First-principles data

Cr6FePd5 [Immm] by GGA-PBEsol (remark: doubtful) -> unit cell volume 317.3 Å³, number of atoms in the cell 24
Hg2Cu4Si2Te3S5 [Pm, monoclinic] by PET-MAD-S 1.6+D3(BJ) (machine-learned potential) -> cell volume V 351.6 Å³, number of atoms in the cell 16
HgPtF6 [C2/m] by r²SCAN -> conventional cell volume 230.4 Å³, number of formula units Z 2
Ge2SnTiO6 [P4/mmm, tetragonal] by GGA-PBE -> conventional cell volume (10 atoms) 125.6 Å³
MnCrV2 [P4/mmm, tetragonal] by MS-B86bl -> conventional cell volume (Z = 1) 47.58 Å³
CaAl2Si2-type BaMg2As2 [P-3m1] by r²SCAN -> cell volume V (5 atoms) 135.2 Å³
Sn2ZnNiPt2La3 [Amm2, orthorhombic] by r2SCAN+rVV10 -> volume of the unit cell (Z = 2) 401.4 Å³
Hg2Sc3La3C2 [P-4m2, tetragonal] by PET-MAD-S 1.6 (machine-learned potential) -> cell volume (10 atoms) 230.5 Å³
Mo2Rh3PdO12 [Cmm2, orthorhombic] by r2SCAN+U -> cell volume (36 atoms) 387.0 Å³
L12 MnPt3 [Pm-3m] by r²SCAN -> volume of the conventional unit cell 59.74 Å³, number of formula units Z 1
VTaNbC2 [R3m, rhombohedral] by r²SCAN -> cell volume (hexagonal axes, 15 atoms) 179.2 Å³
Cd3HgS4 [Cm, monoclinic] by SevenNet-0 (machine-learned potential) -> volume of the conventional unit cell 424.3 Å³, number of atoms in the cell 16, volume per atom 26.52 Å³
ThSi2-type barium digermanide [I41/amd, tetragonal] by GGA-PBEsol -> unit cell volume 327.9 Å³, number of formula units Z 4
ZnHg3 [Pm-3m, cubic] by PET-OMat-S (machine-learned potential) -> unit cell volume 106.9 Å³, number of atoms in the cell 4, volume per atom 26.72 Å³
ScPd4Ga2Al [R-3m] by PET-OMat-S (machine-learned potential) -> unit-cell volume (hexagonal axes, Z = 3) 373.8 Å³
SnAg2Tl2Te4 [Fmm2, orthorhombic] by HSE -> unit cell volume 1153 Å³, number of atoms in the cell 36
NbZr2Si2 [P4/mbm, tetragonal] by mBEEF -> unit cell volume (Z = 2) 174.9 Å³, volume per atom 17.49 Å³
ZnPdCo2Sc4 [R-3m, rhombohedral] by r²SCAN -> unit cell volume (hexagonal axes) 407.5 Å³, number of atoms in the cell 24, volume per atom 16.98 Å³
TiAl2SrO6 [R32, rhombohedral] by SevenNet-0+D3(BJ) (machine-learned potential) -> unit cell volume (hexagonal axes, Z = 3) 304.5 Å³
HfSn2SiO8 [C2] by vdW-DF -> unit cell volume (24 atoms) 471.4 Å³
RuPt [R-3m, rhombohedral] by SevenNet-l3i5 (machine-learned potential) -> unit-cell volume (hexagonal axes, Z = 3) 88.84 Å³, volume per atom 14.81 Å³
Ta2TeSe3 [P63mc] by optB86b-vdW -> volume of the conventional unit cell 275.3 Å³, number of formula units Z 2
LaAl2Si2 [Fmmm] by PET-OMat-S (machine-learned potential) -> unit cell volume 391.7 Å³, number of formula units Z 4, volume per atom 19.58 Å³
TaZrSi [P-62m, hexagonal] by LDA -> unit cell volume 154.4 Å³, number of formula units Z 3